Calculated properties

According to DFT-r2SCAN, Cu2 Sn2 Zr1 (#139) has a lowest optical phonon at the zone centre (negative if imaginary) of 39.11 cm⁻¹.
According to PBE0, Cs2PdSb2 (Cmcm) has a theoretical band gap of 2.01 eV.
According to DFT-r2SCAN, Au1 Be5 (#216) has a states at Fermi level with spin-orbit coupling of 0.15 per eV per atom.
At the DFT (LDA) level, Al1 As2 B3 N1 P1 (#8) shows a volume of 12.3 Å³ per atom.
According to r2SCAN and r2SCAN+rVV10, Cd2 Cu1 Ga1 Te4 (#121) has a largest Pockels coefficient of 6.71 pm/V, a largest n3r of 195 pm/V and a largest n3r over the permittivity along the field of 16.2 pm/V.
At the r2SCAN+U level, Al1 Ca2 Mo1 O5 (#9) shows a mean electron mass of 0.51 electron masses.
According to DFT-r2SCAN, Ca1 Ga4 Pd1 Rh2 (#166) has a width of hyperbolic range of 0.00 eV and a mean interband ε2 from 800 to 2500 nm of 33.
At the r2SCAN with HSE06's shift level, amorphous Ta0.69Nb0.16Zr0.15O2.425 (remark: a learned potential made the glass) shows a theoretical Tauc gap of 4.46 eV and a refractive index at 633 nm of 2.154.